1. rhombohedral CaSeO₃ (R-3, No. 148): r²SCAN+rVV10 cell volume V (hexagonal axes) 458.4 Å³, number of atoms in the cell 30
2. URu2Rh (P4/mmm): DFT-r2SCAN cell volume V (Z = 1) 62.60 Å³
3. tetragonal Sr₂PoS (P4/mmm, No. 123): PET-MAD-S 1.6 (machine-learned potential) cell volume V (Z = 1) 135.1 Å³
4. hexagonal YSi₂ (P6/mmm, No. 191): BEEF-vdW cell volume V 57.06 Å³, number of atoms in the cell 3, volume per atom 19.02 Å³
5. ZnSe: DFT-PBEsol cell volume V 179.2 Å³, number of atoms in the cell 8, volume per atom 22.40 Å³
6. rhombohedral Au₃Cu₂ (R-3m, No. 166): DFT-r2SCAN cell volume V (hexagonal axes, Z = 3) 231.3 Å³
7. orthorhombic Cr₃B₄ (Immm, No. 71): SCAN cell volume V 114.4 Å³, number of atoms in the cell 14
8. trigonal In₃AsSb₂ (P3m1, No. 156): MACE-MPA-0 (machine-learned potential) cell volume V (Z = 1) 203.7 Å³
9. rhombohedral Cs₂O (R-3m, No. 166): PET-OMat-S+D3(BJ) (machine-learned potential) (remark: doubtful: it relaxed to a cell whose proportions differ from the given one's by over 8%) cell volume V (hexagonal axes, Z = 3) 303.9 Å³, volume per atom 33.76 Å³
10. tetragonal TaMoVCrC₂ (P4mm, No. 99): vdW-DF3-opt1 cell volume V (6 atoms) 68.00 Å³
11. post-aragonite BaCO₃: DFT-r2SCAN cell volume V 133.0 Å³, number of atoms in the cell 10, volume per atom 13.30 Å³
12. monoclinic AgAu₃Sn (Cm, No. 8): DFT-PBEsol cell volume V 180.0 Å³, number of atoms in the cell 10
13. chalcopyrite InGaP2 (I-42d): DFT-r2SCAN cell volume V 364.8 Å³, number of atoms in the cell 16, volume per atom 22.80 Å³
14. FeB-type ThSi: DFT-PBEsol cell volume V (Z = 4) 188.6 Å³
15. hexagonal Li₄SrCS (P-6m2, No. 187): DFT-PBEsol cell volume V (Z = 1) 121.0 Å³, volume per atom 17.28 Å³
16. MgCd2ZnO4 (R3m): DFT-r2SCAN cell volume V (hexagonal axes) 336.5 Å³, number of formula units Z 3